{"compound": "KNaSnF6", "space_group": "P312", "method": "r2SCAN", "dNN(Sn–F) [Å]": 1.98, "dNN(Na–F) [Å]": 2.29, "dNN(K–F) [Å]": 2.67}
{"compound": "triclinic SrFe(SeO4)2", "space_group": "P-1", "method": "r²SCAN+U", "dNN(Se–O) [Å]": 1.65, "dNN(Fe–O) [Å]": 2.13, "dNN(Sr–O) [Å]": 2.87}
{"compound": "RbLiMn2Cl6", "space_group": "C2/c", "method": "r²SCAN+U+rVV10", "dNN(Li–Cl) [Å]": 2.32, "dNN(Mn–Cl) [Å]": 2.34, "dNN(Rb–Cl) [Å]": 3.16}
{"compound": "monoclinic C3H9Cl3GaOP", "space_group": "Cc", "method": "r²SCAN+rVV10", "dNN(H–C) [Å]": 1.09, "dNN(P–O) [Å]": 1.54, "dNN(Ga–O) [Å]": 1.84, "dNN(Ga–Cl) [Å]": 2.17}
{"compound": "orthorhombic Nb6Mo5Pt", "space_group": "Immm", "method": "r2SCAN", "dNN(Nb–Mo) [Å]": 2.76, "dNN(Nb–Pt) [Å]": 2.82}
{"compound": "triclinic C20H14ClNO3", "space_group": "P-1", "method": "r²SCAN+rVV10", "dNN(C–Cl) [Å]": 1.74}
{"compound": "tetragonal Ba2TmO3F", "space_group": "P4/nmm", "method": "r2SCAN", "dNN(Tm–O) [Å]": 2.13, "dNN(Tm–F) [Å]": 2.49, "dNN(Ba–O) [Å]": 2.53}
{"compound": "weberite-type La3TaO7", "method": "r2SCAN", "dNN(Ta–O) [Å]": 1.99, "dNN(La–O) [Å]": 2.33}
{"compound": "tetragonal Ba2Au3Ga4Si", "space_group": "P-4m2", "method": "r2SCAN", "dNN(Au–Ga) [Å]": 2.65, "dNN(Ga–Si) [Å]": 2.66, "dNN(Ba–Ga) [Å]": 3.49}
{"compound": "orthorhombic Ti2Al", "space_group": "Pnma", "method": "r2SCAN", "dNN(Ti–Al) [Å]": 2.77}
{"compound": "monoclinic Sr3YCo2O8", "space_group": "Pm", "method": "r²SCAN+U", "dNN(Co–O) [Å]": 1.89, "dNN(Y–O) [Å]": 2.30, "dNN(Sr–O) [Å]": 2.41}
{"compound": "β-Li3VO4", "method": "r2SCAN", "dNN(V–O) [Å]": 1.71, "dNN(Li–O) [Å]": 1.94}
{"compound": "rhombohedral Mg2Co3Si", "space_group": "R-3m", "method": "r2SCAN", "dNN(Co–Si) [Å]": 2.39, "dNN(Mg–Co) [Å]": 2.81}
{"compound": "monoclinic CuCoF5", "space_group": "C2/c", "method": "r²SCAN+U", "dNN(Co–F) [Å]": 1.86, "dNN(Cu–F) [Å]": 1.88}
{"compound": "Tb4Rh7Sb6", "space_group": "Im-3m", "method": "r2SCAN", "dNN(Rh–Sb) [Å]": 2.70, "dNN(Tb–Rh) [Å]": 3.09}
{"compound": "triclinic C14H13BrCl2N2O2PtS", "space_group": "P-1", "method": "r²SCAN+rVV10", "dNN(H–C) [Å]": 1.08, "dNN(N–C) [Å]": 1.31, "dNN(C–O) [Å]": 1.34, "dNN(O–S) [Å]": 1.48, "dNN(C–Br) [Å]": 1.91, "dNN(N–Pt) [Å]": 2.06}
{"compound": "tetragonal Sr2MgAg", "space_group": "P4/mmm", "method": "r2SCAN", "dNN(Sr–Ag) [Å]": 3.40, "dNN(Sr–Mg) [Å]": 3.62}
{"compound": "Tl4CrSe4", "space_group": "C2/m", "method": "r²SCAN+rVV10", "dNN(Cr–Se) [Å]": 2.53, "dNN(Tl–Se) [Å]": 2.86}
{"compound": "Tl2ZrF6", "space_group": "P42/mnm", "method": "r2SCAN", "dNN(Zr–F) [Å]": 2.02, "dNN(Tl–F) [Å]": 2.67}
{"compound": "monoclinic Ba6IrAu", "space_group": "C2/m", "method": "r²SCAN+rVV10", "dNN(Ba–Ir) [Å]": 3.03, "dNN(Ba–Au) [Å]": 3.24}
{"compound": "Y2Ti2Fe15", "space_group": "R-3m", "method": "r2SCAN", "shortest Fe–Fe bond length [Å]": 2.47, "shortest Ti–Ti bond length [Å]": 2.58, "dNN(Y–Fe) [Å]": 3.04}
{"compound": "CoNi", "space_group": "C2/m", "method": "r2SCAN", "shortest Co–Co bond length [Å]": 2.43, "shortest Ni–Ni bond length [Å]": 2.43}
{"compound": "monoclinic YbSiO2(OH)2", "space_group": "P21/c", "method": "r²SCAN+rVV10", "dNN(H–O) [Å]": 1.01, "dNN(Si–O) [Å]": 1.61, "dNN(Yb–O) [Å]": 2.33}
{"compound": "rhombohedral YTa2Fe9", "space_group": "R-3m", "method": "r2SCAN", "shortest Fe–Fe bond length [Å]": 2.39, "dNN(Ta–Fe) [Å]": 2.81, "dNN(Y–Fe) [Å]": 2.85}
{"compound": "hexagonal UCo4B", "space_group": "P6/mmm", "method": "r2SCAN", "dNN(Co–B) [Å]": 2.02, "shortest Co–Co bond length [Å]": 2.44, "dNN(U–B) [Å]": 2.84, "dNN(U–Co) [Å]": 2.84}
{"compound": "rhombohedral AgCSO3F3", "space_group": "R-3", "method": "r²SCAN+rVV10", "dNN(C–F) [Å]": 1.33, "dNN(S–O) [Å]": 1.46, "dNN(Ag–O) [Å]": 2.46}
{"compound": "CaNi2Sb2", "space_group": "C2/m", "method": "r2SCAN", "dNN(Ni–Sb) [Å]": 2.48, "dNN(Ca–Sb) [Å]": 3.24}
{"compound": "glaserite-type Na3Fe(PO4)2", "method": "r²SCAN+U", "dNN(P–O) [Å]": 1.51, "dNN(Fe–O) [Å]": 1.99, "dNN(Na–O) [Å]": 2.30}
{"compound": "ZrPd6Cu5", "space_group": "Cmmm", "method": "r2SCAN", "dNN(Pd–Cu) [Å]": 2.59, "dNN(Zr–Pd) [Å]": 2.70}
{"compound": "orthorhombic CsRbSe", "space_group": "Pnma", "method": "r²SCAN+rVV10", "dNN(Rb–Se) [Å]": 3.37, "dNN(Cs–Se) [Å]": 3.62}
{"compound": "monoclinic CuAuF6", "space_group": "P21/c", "method": "r²SCAN+U", "dNN(Cu–F) [Å]": 1.85, "dNN(Au–F) [Å]": 1.94}
{"compound": "orthorhombic CaAuZnAl2", "space_group": "Imm2", "method": "r2SCAN", "dNN(Au–Al) [Å]": 2.50, "dNN(Zn–Al) [Å]": 2.58, "dNN(Ca–Au) [Å]": 3.21}